First-principles data

Q: What does r²SCAN give for La2MoO6 (space group I-42m)?
A: The Mo quadrupolar coupling constant C_Q (absolute value) is 2.75 MHz and the highest nuclear quadrupole resonance frequency of molybdenum is 0.824 MHz.

Q: What does r²SCAN+U give for orthorhombic NH4MnF3 (space group Pnma, no. 62)?
A: The Mn quadrupolar coupling constant C_Q (absolute value) is 11.8 MHz and the highest nuclear quadrupole resonance frequency of manganese is 3.53 MHz.

Task: estimate the r²SCAN+rVV10 result for orthorhombic NbAlBr8 (space group Cmcm, no. 63).
Answer: Nb quadrupolar coupling constant C_Q (absolute value) 66.6 MHz and highest nuclear quadrupole resonance frequency of niobium 10.9 MHz

Task: estimate the r²SCAN result for hexagonal Zn3Cu2PtHf3 (space group P-62m, no. 189).
Answer: Cu quadrupolar coupling constant C_Q (absolute value) 17.1 MHz, highest nuclear quadrupole resonance frequency of copper 8.56 MHz, EFG V_zz (Zn) -1.20 ×10²¹ V/m², asymmetry parameter of the electric field gradient at Zn 0.94, Zn quadrupolar coupling constant C_Q (absolute value) 3.53 MHz and highest nuclear quadrupole resonance frequency of zinc 0.944 MHz

Task: estimate the r²SCAN+rVV10 result for monoclinic C17H15NS (space group P2_1, no. 4).
Answer: S quadrupolar coupling constant C_Q (absolute value) 28.0 MHz and highest nuclear quadrupole resonance frequency of sulfur 14.9 MHz

Task: estimate the r²SCAN+rVV10 result for Cs2TaNiSe4 (space group C2/c).
Answer: Ni quadrupolar coupling constant C_Q (absolute value) 74.9 MHz, highest nuclear quadrupole resonance frequency of nickel 37.6 MHz, EFG V_zz (Ta) -15.2 ×10²¹ V/m², asymmetry parameter of the electric field gradient at Ta 0.33, Ta quadrupolar coupling constant C_Q (absolute value) 1168 MHz and highest nuclear quadrupole resonance frequency of tantalum 247 MHz

Task: estimate the r²SCAN result for LaCu3Se3 (space group P-31m).
Answer: Cu quadrupolar coupling constant C_Q (absolute value) 5.66 MHz, highest nuclear quadrupole resonance frequency of copper 3.17 MHz, EFG V_zz (Se) 3.02 ×10²¹ V/m² and asymmetry parameter of the electric field gradient at Se 0.15

Q: What does r²SCAN+U give for trigonal V2MnTl3F9 (space group P-3m1, no. 164)?
A: The V quadrupolar coupling constant C_Q (absolute value) is 0.020 MHz and the highest nuclear quadrupole resonance frequency of vanadium is 0.004 MHz.

Q: What does r²SCAN give for orthorhombic AlRu3Mn2 (space group Cmmm, no. 65)?
A: The Al quadrupolar coupling constant C_Q (absolute value) is 1.52 MHz and the highest nuclear quadrupole resonance frequency of aluminum is 0.451 MHz.

Q: What does r²SCAN+rVV10 give for hexagonal VCrS4 (space group P-6m2, no. 187)?
A: The V quadrupolar coupling constant C_Q (absolute value) is 7.38 MHz and the highest nuclear quadrupole resonance frequency of vanadium is 1.58 MHz.

Task: estimate the r²SCAN result for orthorhombic GaCo2Ca (space group Pmma, no. 51).
Answer: Ga quadrupolar coupling constant C_Q (absolute value) 23.9 MHz and highest nuclear quadrupole resonance frequency of gallium 12.2 MHz

Q: What does r²SCAN give for orthorhombic Pt2KRbO4 (space group Amm2, no. 38)?
A: The K quadrupolar coupling constant C_Q (absolute value) is 1.59 MHz and the highest nuclear quadrupole resonance frequency of potassium is 0.800 MHz.

Task: estimate the r²SCAN result for hexagonal Ba3Ti3O12B2 (space group P-62m, no. 189).
Answer: Ti quadrupolar coupling constant C_Q (absolute value) 29.7 MHz, highest nuclear quadrupole resonance frequency of titanium 6.33 MHz, EFG V_zz (B) 2.37 ×10²¹ V/m², asymmetry parameter of the electric field gradient at B 0.00, B quadrupolar coupling constant C_Q (absolute value) 2.33 MHz and highest nuclear quadrupole resonance frequency of boron 1.16 MHz

Q: What does r²SCAN+rVV10 give for monoclinic AlInZnTe2Se2 (space group C2, no. 5)?
A: The In quadrupolar coupling constant C_Q (absolute value) is 35.7 MHz, the highest nuclear quadrupole resonance frequency of indium is 5.79 MHz, the EFG V_zz (Al) is -0.38 ×10²¹ V/m², the asymmetry parameter of the electric field gradient at Al is 0.17, the Al quadrupolar coupling constant C_Q (absolute value) is 1.33 MHz and the highest nuclear quadrupole resonance frequency of aluminum is 0.397 MHz.

Task: estimate the r²SCAN+rVV10 result for orthorhombic Bi2GaIn6 (space group Amm2, no. 38).
Answer: Bi quadrupolar coupling constant C_Q (absolute value) 211 MHz and highest nuclear quadrupole resonance frequency of bismuth 35.0 MHz

Q: What does r²SCAN+rVV10 give for orthorhombic copper antimony disulfide (CuSbS2) (space group Pnma, no. 62)?
A: The Sb quadrupolar coupling constant C_Q (absolute value) is 175 MHz and the highest nuclear quadrupole resonance frequency of antimony is 51.1 MHz.

Q: What does r²SCAN+U give for triclinic NiCa2Te4O10Cl2 (space group P-1, no. 2)?
A: The Ni quadrupolar coupling constant C_Q (absolute value) is 25.8 MHz, the highest nuclear quadrupole resonance frequency of nickel is 14.0 MHz, the EFG V_zz (Cl) is 5.31 ×10²¹ V/m², the asymmetry parameter of the electric field gradient at Cl is 0.53, the Cl quadrupolar coupling constant C_Q (absolute value) is 10.5 MHz and the highest nuclear quadrupole resonance frequency of chlorine is 5.48 MHz.

Q: What does r²SCAN+rVV10 give for orthorhombic RuK2ONI5 (space group Pnma, no. 62)?
A: The Ru quadrupolar coupling constant C_Q (absolute value) is 42.6 MHz, the highest nuclear quadrupole resonance frequency of ruthenium is 12.8 MHz, the EFG V_zz (O) is 8.43 ×10²¹ V/m², the asymmetry parameter of the electric field gradient at O is 0.08, the O quadrupolar coupling constant C_Q (absolute value) is 5.22 MHz and the highest nuclear quadrupole resonance frequency of oxygen is 1.56 MHz.

Task: estimate the r²SCAN result for orthorhombic NiZrHf (space group Fddd, no. 70).
Answer: Zr quadrupolar coupling constant C_Q (absolute value) 51.6 MHz, highest nuclear quadrupole resonance frequency of zirconium 14.9 MHz, EFG V_zz (Ni) 2.87 ×10²¹ V/m², asymmetry parameter of the electric field gradient at Ni 0.80, Ni quadrupolar coupling constant C_Q (absolute value) 11.3 MHz and highest nuclear quadrupole resonance frequency of nickel 6.20 MHz

Q: What does r²SCAN give for TiTaCo (space group Fddd)?
A: The Ta quadrupolar coupling constant C_Q (absolute value) is 1353 MHz, the highest nuclear quadrupole resonance frequency of tantalum is 266 MHz, the EFG V_zz (Co) is 3.01 ×10²¹ V/m², the asymmetry parameter of the electric field gradient at Co is 0.38, the Co quadrupolar coupling constant C_Q (absolute value) is 30.6 MHz and the highest nuclear quadrupole resonance frequency of cobalt is 6.46 MHz.

Q: What does r²SCAN+rVV10 give for tetragonal In2ZnRbBr5 (space group I4/mcm, no. 140)?
A: The Zn quadrupolar coupling constant C_Q (absolute value) is 3.84 MHz, the highest nuclear quadrupole resonance frequency of zinc is 1.15 MHz, the EFG V_zz (In) is -4.00 ×10²¹ V/m², the asymmetry parameter of the electric field gradient at In is 0.57, the In quadrupolar coupling constant C_Q (absolute value) is 74.7 MHz and the highest nuclear quadrupole resonance frequency of indium is 12.1 MHz.

Q: What does r²SCAN+rVV10 give for triclinic C8H8CuF6N4Sb (space group P-1, no. 2)?
A: The Sb quadrupolar coupling constant C_Q (absolute value) is 12.7 MHz and the highest nuclear quadrupole resonance frequency of antimony is 3.71 MHz.

Q: What does r²SCAN give for orthorhombic PdMgTe (space group Pnma, no. 62)?
A: The Pd quadrupolar coupling constant C_Q (absolute value) is 63.4 MHz, the highest nuclear quadrupole resonance frequency of palladium is 17.8 MHz, the EFG V_zz (Te) is 24.1 ×10²¹ V/m² and the asymmetry parameter of the electric field gradient at Te is 0.79.

Task: estimate the r²SCAN result for Y3Cu2In (space group P4/mmm).
Answer: In quadrupolar coupling constant C_Q (absolute value) 151 MHz and highest nuclear quadrupole resonance frequency of indium 25.1 MHz

Task: estimate the r²SCAN result for tetragonal Al4Au3La (space group P4/mmm, no. 123).
Answer: Al quadrupolar coupling constant C_Q (absolute value) 2.68 MHz and highest nuclear quadrupole resonance frequency of aluminum 0.732 MHz

Task: estimate the r²SCAN result for tetragonal Al2GaFe5 (space group I4/mmm, no. 139).
Answer: Al quadrupolar coupling constant C_Q (absolute value) 2.97 MHz and highest nuclear quadrupole resonance frequency of aluminum 0.884 MHz

Task: estimate the r²SCAN+U result for monoclinic CoSrGe2O6 (space group C2/c, no. 15).
Answer: Co quadrupolar coupling constant C_Q (absolute value) 98.9 MHz, highest nuclear quadrupole resonance frequency of cobalt 21.0 MHz, EFG V_zz (Ge) -11.2 ×10²¹ V/m², asymmetry parameter of the electric field gradient at Ge 0.68, Ge quadrupolar coupling constant C_Q (absolute value) 53.3 MHz and highest nuclear quadrupole resonance frequency of germanium 8.54 MHz

Q: What does r²SCAN give for tetragonal Rh9HfSc2 (space group P4/mmm, no. 123)?
A: The Hf quadrupolar coupling constant C_Q (absolute value) is 54.4 MHz and the highest nuclear quadrupole resonance frequency of hafnium is 11.7 MHz.

Q: What does r²SCAN+rVV10 give for orthorhombic Sn2Se2S (space group Immm, no. 71)?
A: The S quadrupolar coupling constant C_Q (absolute value) is 28.0 MHz and the highest nuclear quadrupole resonance frequency of sulfur is 14.3 MHz.

Task: estimate the r²SCAN result for ScPdAl2 (space group Cmcm).
Answer: Pd quadrupolar coupling constant C_Q (absolute value) 64.7 MHz, highest nuclear quadrupole resonance frequency of palladium 18.9 MHz, EFG V_zz (Al) 1.39 ×10²¹ V/m², asymmetry parameter of the electric field gradient at Al 0.21, Al quadrupolar coupling constant C_Q (absolute value) 4.93 MHz and highest nuclear quadrupole resonance frequency of aluminum 1.47 MHz

Q: What does r²SCAN give for tetragonal Ru3MgSc4 (space group P4/mmm, no. 123)?
A: The Mg quadrupolar coupling constant C_Q (absolute value) is 0.300 MHz and the highest nuclear quadrupole resonance frequency of magnesium is 0.090 MHz.

Task: estimate the r²SCAN result for tetragonal calcium zirconium oxide (CaZrO3) (space group I4/mcm, no. 140).
Answer: Zr quadrupolar coupling constant C_Q (absolute value) 9.79 MHz and highest nuclear quadrupole resonance frequency of zirconium 2.94 MHz